Formula, Space group, Theory, Electron effective mass m_n* (density of states) [m_0], N_C (300 K) [cm⁻³], Energy separation to the next conduction band [eV], Effective mass (holes) [m_0], "m*_DOS,h [m_0]", Effective density of states in the valence band at 300 K [cm⁻³]
TlAgIn2Cl8, R-3, r2SCAN+rVV10, 1.1, 2.7e+19, 0.47, 12, 21, 2.4e+21
wurtz-stannite Cu2MgSiSe4, -, r2SCAN, 0.18, 1.9e+18, 0.55, 0.91, 1.2, 3.4e+19